DFT results

compound	symmetry	theory	result
tetragonal AgCu3Ca2Ge4	#115	r2SCAN meta-GGA	germanium 4p occupation number per atom 3.4; occupied Ge 4p band centre relative to E_F -2.93 eV
hexagonal Sb5O7I	#190	r2SCAN+rVV10	antimony 5s occupation number per atom 1.5; occupied Sb 5s band centre relative to the VBM -6.32 eV; antimony 5p occupation number per atom 1.6; occupied Sb 5p band centre relative to the VBM -3.77 eV; oxygen 2p occupation number per atom 5.0; occupied O 2p band centre relative to the VBM -3.49 eV
LaMg4Ga2	Cmmm	r2SCAN meta-GGA	gallium 4p occupation number per atom 3.0; occupied Ga 4p band centre relative to E_F -2.05 eV
orthorhombic Hg2K3	#71	r2SCAN meta-GGA	potassium 3p occupation number per atom 6.0; occupied K 3p band centre relative to E_F -15.89 eV; mercury 5d occupation number per atom 10; occupied Hg 5d band centre relative to E_F -7.62 eV
triclinic Al2Fe3Ge3	#2	r2SCAN meta-GGA	germanium 4p occupation number per atom 2.8; occupied Ge 4p band centre relative to E_F -4.40 eV
monoclinic ZnNi2Sc2	#15	r2SCAN meta-GGA	scandium 3d occupation number per atom 2.0; occupied Sc 3d band centre relative to E_F -2.04 eV; nickel 3d occupation number per atom 8.9; occupied Ni 3d band centre relative to E_F -2.17 eV; zinc 3d occupation number per atom 9.9; occupied Zn 3d band centre relative to E_F -7.30 eV
LiTl3Pa2Se6	C2/m	r2SCAN+rVV10	thallium 6s occupation number per atom 1.9; occupied Tl 6s band centre relative to the VBM -5.33 eV; thallium 6p occupation number per atom 0.9; protactinium 6d occupation number per atom 2.4; protactinium 5f occupation number per atom 1.8; occupied Pa 5f band centre relative to the VBM -0.99 eV
triclinic C7H10N6O8S	#2	r2SCAN+rVV10	nitrogen 2p occupation number per atom 2.8; occupied N 2p band centre relative to the VBM -7.37 eV; sulfur 3p occupation number per atom 4.4; occupied S 3p band centre relative to the VBM -1.02 eV
monoclinic Zn3HgK2F12	#12	r2SCAN meta-GGA	potassium 3p occupation number per atom 6.0; occupied K 3p band centre relative to E_F -11.01 eV; mercury 5d occupation number per atom 9.6; occupied Hg 5d band centre relative to E_F -5.03 eV; zinc 3d occupation number per atom 9.8; occupied Zn 3d band centre relative to E_F -3.88 eV
rhombohedral Al8La3Ca	#160	r2SCAN meta-GGA	lanthanum 5d occupation number per atom 2.4; occupied La 5d band centre relative to E_F -2.07 eV; lanthanum 4f occupation number per atom 0.2; occupied La 4f band centre relative to E_F -1.36 eV; aluminum 3p occupation number per atom 2.2; occupied Al 3p band centre relative to E_F -2.80 eV
LuPd2Sn	Fm-3m	r2SCAN meta-GGA	lutetium 5d occupation number per atom 2.1; occupied Lu 5d band centre relative to E_F -3.16 eV; lutetium 4f occupation number per atom 14; occupied Lu 4f band centre relative to E_F -5.02 eV; palladium 4d occupation number per atom 9.3; occupied Pd 4d band centre relative to E_F -3.40 eV
tetragonal AuFeY2C	#123	r2SCAN meta-GGA	carbon 2p occupation number per atom 3.5; occupied C 2p band centre relative to E_F -3.01 eV
monoclinic LiGeTaO5	#14	r2SCAN meta-GGA	oxygen 2p occupation number per atom 5.0; occupied O 2p band centre relative to the VBM -2.26 eV
monoclinic UCrKO6	#14	r2SCAN+U	uranium 5f occupation number per atom 2.5; occupied U 5f band centre relative to the VBM -2.30 eV; oxygen 2p occupation number per atom 4.6; occupied O 2p band centre relative to the VBM -3.00 eV
monoclinic Au6Pd2Ta	#12	r2SCAN meta-GGA	tantalum 5d occupation number per atom 3.8; occupied Ta 5d band centre relative to E_F -3.43 eV; palladium 4d occupation number per atom 9.3; occupied Pd 4d band centre relative to E_F -3.08 eV; gold 5d occupation number per atom 9.7; occupied Au 5d band centre relative to E_F -4.71 eV
tetragonal Pt2Ni9Fe	#123	r2SCAN meta-GGA	iron 3d occupation number per atom 6.6; occupied Fe 3d band centre relative to E_F -3.66 eV; nickel 3d occupation number per atom 8.8; occupied Ni 3d band centre relative to E_F -2.29 eV; platinum 5d occupation number per atom 9.1; occupied Pt 5d band centre relative to E_F -3.96 eV